Simulation summary

1. zinc-blende InN, v(N) center: r2SCAN with HSE06 band edges transition level above valence band (+1/0) 0.46 eV, transition level below conduction band (+1/0) 0.01 eV
2. MgCoCr4O8 (space group I-4m2), at 300 K: r2SCAN+U frequency below which heat is carried in 100 nm grains (50%) 123 cm-1, frequency below which heat is carried in 100 nm grains (90%) 275 cm-1
3. La6AsSe2S3 (space group C2/m): r2SCAN+rVV10 elastic constant (C44) 83.5 GPa, elastic constant (C55) 35.0 GPa, elastic constant (C66) 28.6 GPa, elastic constant (C15) 24.7 GPa, elastic constant (C25) -13.3 GPa, elastic constant (C35) -11.6 GPa
4. Y2PdZn4Ga3 (space group P-4m2): r2SCAN meta-GGA plasma frequency 5.03 eV, rms Fermi velocity 6.53 ×10⁵ m/s, resistivity times mean free path 13.6 ×10⁻¹⁶ Ω m², lowest plasma frequency 4.77 eV, highest plasma frequency 5.15 eV, resistivity times mean free path along best axis 12.8 ×10⁻¹⁶ Ω m²
5. LaAu3Sn (space group Cmcm): r2SCAN meta-GGA width of hyperbolic range 0.00 eV, mean interband ε2 from 800 to 2500 nm 42
6. HfNb3C4 (space group Pm-3m): r2SCAN meta-GGA volume 11.5 Å³ per atom
7. CdTe (space group P6422), In(Cd) center, defect formation energy minimized over growth conditions: r2SCAN+rVV10 with HSE06 band edges formation energy with Fermi level at valence band top (charge +1) -0.36 eV, formation energy with Fermi level at valence band top (charge 0) 0.56 eV, formation energy with Fermi level at valence band top (charge -1) 1.93 eV
8. K2Li4SbAs (space group Pmm2): r2SCAN meta-GGA electrons per atom (filled shells, As 4s) 1.7, band centre from the valence band top (filled shells, As 4s) -9.48 eV, electrons per atom (filled shells, As 4p) 4.9, band centre from the valence band top (filled shells, As 4p) -1.35 eV